Calculated properties

r2SCAN run on α-gallium mononitride, Cd–vacancy complex (CdGa–VGa) (remark: Cd_Ga–v_Ga(+1) can rearrange into a lower defect; the host may rearrange around Cd_Ga–v_Ga(+1); Cd_Ga–v_Ga can rearrange into a lower defect) finished: binding energy (positive if they attract) (Cd_Ga(0) + v_Ga(+1) → Cd_Ga–v_Ga(+1)) = 1.05 eV
PBE0 run on HfO2 (space group Pca21), Al on Hf's site next to Ti on Hf's site finished: binding energy (positive if they attract) (Al_Hf(0) + Ti_Hf(0) → Al_Hf–Ti_Hf(0)) = 0.22 eV, binding energy (positive if they attract) (Al_Hf(-1) + Ti_Hf(0) → Al_Hf–Ti_Hf(-1)) = 0.21 eV, binding energy (positive if they attract) (Al_Hf(-1) + Ti_Hf(-1) → Al_Hf–Ti_Hf(-2)) = -0.09 eV, binding energy (positive if they attract) (Al_Hf(-1) + Ti_Hf(-2) → Al_Hf–Ti_Hf(-3)) = -0.19 eV
HSE06 run on α-quartz germanium(IV) oxide (space group P3121), Hf–Y complex (HfGe–YGe) (remark: the host may rearrange around Hf_Ge–Y_Ge(+2); Y_Ge can rearrange into a lower defect; the host may rearrange around Y_Ge(+2); a lower state of Y_Ge(+2) may be missing) finished: binding energy (positive if they attract) (Hf_Ge(0) + Y_Ge(+2) → Hf_Ge–Y_Ge(+2)) = 0.44 eV
HSE06 run on alpha-Al2O3 (space group R-3c), C on O's site next to C on O's site (remark: a level of C_O–C_O may be missing) finished: binding energy (positive if they attract) (Fermi level at mid-gap) = 3.15 eV, binding energy (positive if they attract) (between neutral defects) = 3.69 eV